Y5Rh2Au in I4/mcm
functional: DFT-r2SCAN
saturation magnetization: 0.021 T
DOS spin polarization at E$_{F}$: -4 %

Hf$_{2}$PtCu$_{3}$ in P4mm
functional: DFT-r2SCAN
saturation magnetization: 0.028 T
DOS spin polarization at E$_{F}$: 9 %

Na2CeInS4 in P2/m
functional: DFT-r2SCAN
saturation magnetization: 0.062 T
DOS spin polarization at E$_{F}$: 81 %

Sc$_{3}$Ni$_{8}$Ir in R3m
functional: DFT-r2SCAN
saturation magnetization: 0.20 T
DOS spin polarization at E$_{F}$: -55 %

LaAg$_{2}$ZnF$_{8}$ in P-1
functional: DFT-r2SCAN
saturation magnetization: 0.068 T
DOS spin polarization at E$_{F}$: -100 %

Li3Ce3PaSe8 in R-3m
functional: r2SCAN+rVV10
saturation magnetization: 0.12 T

NiCr$_{3}$(SO$_{4}$)$_{6}$ in R3
functional: r2SCAN+U
saturation magnetization: 0.17 T

NaPdF6 in R-3
functional: DFT-r2SCAN
saturation magnetization: 0.11 T
DOS spin polarization at E$_{F}$: -100 %

RbVBr$_{5}$ in Imm2
functional: r2SCAN+U+rVV10
saturation magnetization: 0.042 T

LiCeEuSe$_{3}$ in Cmcm
functional: r2SCAN+rVV10
saturation magnetization: 0.60 T

Y$_{6}$AgGe$_{2}$ in P-62m
functional: DFT-r2SCAN
saturation magnetization: 0.18 T
DOS spin polarization at E$_{F}$: 68 %

Na$_{2}$CaNbF$_{8}$ in I-4m2
functional: DFT-r2SCAN
saturation magnetization: 0.079 T

Ta$_{6}$V$_{3}$Co$_{3}$C$_{2}$ in Imm2
functional: DFT-r2SCAN
saturation magnetization: 0.23 T
DOS spin polarization at E$_{F}$: -1 %

NiFe$_{2}$(PO$_{4}$)$_{3}$ in R-3c
functional: r2SCAN+U
saturation magnetization: 0.62 T
DOS spin polarization at E$_{F}$: 45 %

Co24Al5 in I-43m
functional: DFT-r2SCAN
saturation magnetization: 1.46 T
DOS spin polarization at E$_{F}$: -61 %

MnCo7 in Fm-3m
functional: DFT-r2SCAN
saturation magnetization: 2.07 T
DOS spin polarization at E$_{F}$: -57 %

Li3Ag2Cl6 in C2/m
functional: DFT-r2SCAN
saturation magnetization: 0.053 T
DOS spin polarization at E$_{F}$: -99 %

Tl$_{2}$U$_{2}$TiS$_{6}$ in C2/m
functional: r2SCAN+rVV10
saturation magnetization: 0.24 T
DOS spin polarization at E$_{F}$: 100 %

LiNiUS$_{3}$ in P2$_{1}$/m
functional: DFT-r2SCAN
saturation magnetization: 0.10 T
DOS spin polarization at E$_{F}$: 84 %

CrFe$_{4}$Pd$_{15}$ in P4/mmm
functional: DFT-r2SCAN
saturation magnetization: 0.58 T
DOS spin polarization at E$_{F}$: -56 %

LaPuCl$_{6}$ in P-6
functional: r2SCAN+rVV10
saturation magnetization: 0.28 T

RuCu<sub>3</sub>Tl<sub>2</sub>F<sub>12</sub> in C2/m, #12
functional: r2SCAN+U
saturation magnetization: 0.12 T